1. Cu1 Se2 Y1 [C2/m, #12]: r²SCAN specific heat at constant volume at 298 K 0.309 J/g·K